First-principles data

| Crystal | Space group | Case | Functional | Remark | Result |
|---|---|---|---|---|---|
| CaSc2O4 | Fd-3m | Li on Ca's site, in the growth that favours it most | r²SCAN with HSE06 band edges | - | formation energy in the +1 charge state with the Fermi level at the valence band maximum 2.00 eV; formation energy in the 0 charge state with the Fermi level at the valence band maximum 2.01 eV; formation energy in the -1 charge state with the Fermi level at the valence band maximum 3.07 eV |
| Rb2Pt3CmS6 | #69 | - | r²SCAN+rVV10 | - | Cm local moment mCm 6.63 μ_B |
| Ti6RuAs2 | #189 | - | DFT (r2SCAN) | - | imaginary part of the interband dielectric function at 3 eV 20; imaginary part of the interband dielectric function at 5 eV 9.5 |
| Sr2MgGe2O7 melilite | - | vacant oxygen site, 2c site at fractional coordinates (0, 0.5, 0.82), growth optimized for forming this defect | r²SCAN with HSE06 band edges | further charges may be stable | formation energy in the +1 charge state with the Fermi level at the valence band maximum -1.15 eV; formation energy in the 0 charge state with the Fermi level at the valence band maximum 0.61 eV |
| Au3AsS3 | #161 | conduction-band electrons | HSE06 with spin–orbit coupling | - | maximum power factor divided by relaxation time at 300 K 16 ×10¹⁰ W/(m K² s); maximum power factor divided by relaxation time at 600 K 34 ×10¹⁰ W/(m K² s); maximum power factor divided by relaxation time at 900 K 44 ×10¹⁰ W/(m K² s) |
| Au2MnSn | #123 | - | DFT (r2SCAN) | - | bulk modulus 101 GPa |
| trigonal Ca(OH)2(0001) on monolayer MoTe2 | - | - | r²SCAN+rVV10 | an idealized interface; this method failed its lab check | reciprocal of the frozen-ion interface capacitance per unit area 7.7 m²/F; extra SiO₂-equivalent thickness with electronic screening only 2.6 angstrom |
| Ti2Fe4Ga3 | #164 | - | DFT (r2SCAN) | - | ΔEf -0.20 eV atom⁻¹ |
| amorphous Y0.8Sr0.2O1.02N0.25 on GaN | - | - | r²SCAN with hybrid band edges | a learned potential made the glass | valence band discontinuity (hole barrier) -0.244 eV |
| NiAuSnSb | - | thin film exposing the (11-20) face, approximately 10 Å thick, indexed in the ordered unit cell, with Pb on the outermost Sn sites | HSEsol | - | theoretical energy gap 0.00 eV |
| Nb6Pd7 | #166 | - | PET-OMat-S (machine-learned potential) | - | bulk modulus 180 GPa |
| Ag2SiSe3 | P21/c | (010) surface, 10.3 Å film | DFT (r2SCAN) | - | surface IP 5.63 eV |